Simulation summary

PET-OMat-S (machine-learned potential) predicts that BaBi [P-62m] has a cell volume of 560.5 Å³ and a number of atoms in the cell of 12.